Computed values

DFT-r2SCAN predicts that C1 N1 Sc1 Ti1 (R3m, #160) has a volume per atom of 10.8 Å^3/atom.
DFT-r2SCAN predicts that LiMnO(SO4) (Cc) has a volume per atom of 11.0 Å^3/atom.
PET-OMat-S (machine-learned potential) gives Cd1 Co2 Ge1 (Fm-3m, #225) a volume per atom of 13.6 Å^3/atom.
r2SCAN+rVV10 gives BaPd2Bi2 (P4/nmm) a volume per atom of 26.1 Å^3/atom.